First-principles data

r2SCAN+rVV10 predicts that Ti₂WRh(110) surface (P4/mmm, #123) (4.4 Å thick film) has an E_surf of 2.8 J/m2.
r2SCAN+rVV10 gives Cs₆AuCd(012) surface (Amm2, #38) an E_surf of 0.1 J/m2.
r2SCAN meta-GGA predicts that the (10-11) surface of LuCuO2 (P63/mmc) has an E_surf of 1.1 J/m2.
r2SCAN meta-GGA predicts that the (010) surface of ZrAuZnSn (Pmmm) (ending in half a plane of AuSn over ZrZn) has an E_surf of 1.4 J/m2.
r2SCAN meta-GGA predicts that KBaHgSb(101) surface (P4/nmm, #129) has an E_surf of 0.3 J/m2.
DFT (PBEsol) predicts that the (010) surface of YCrB4 (Pbam) has an E_surf of 3.2 J/m2.
r2SCAN+rVV10 predicts that V₅Cr(100) surface (Cmmm, #65) has an E_surf of 2.9 J/m2.
r2SCAN meta-GGA gives Cu₂CdSiS₄(105) surface (I-42m, #121) an E_surf of 0.5 J/m2.
r2SCAN meta-GGA gives α-SrTa₂O₆(101) surface an E_surf of 1.1 J/m2.
r2SCAN meta-GGA gives 6R-CaSi₂(11-20) surface (3.9 Å thick film) an E_surf of 0.9 J/m2.
r2SCAN meta-GGA gives Co₃FeS₄(110) surface (P-43m, #215) (terminated by a half layer of Co₂S₂, with CoFeS₂ beneath) an E_surf of 0.6 J/m2.
DFT (PBEsol) predicts that Zr₄W₃Re₅(01-18) surface (R-3m, #166) has an E_surf of 3.1 J/m2.
r2SCAN+U predicts that the (1-10) surface of Lu3CuO6 (P-1) has an E_surf of 1.0 J/m2.
r2SCAN meta-GGA gives SrLa₄Pb₂GeBi(110) surface (C2/m, #12) (remark: perhaps lowered by a distortion) an E_surf of 0.8 J/m2.
r2SCAN meta-GGA gives FeNiB₂(010) surface (P2₁/m, #11) (4.5 Å thick film) (remark: doubtful: it includes the strain energy of another functional's geometry) an E_surf of 2.8 J/m2.
r2SCAN meta-GGA gives the (110) surface of Nb3Al (P42/n) an E_surf of 1.9 J/m2.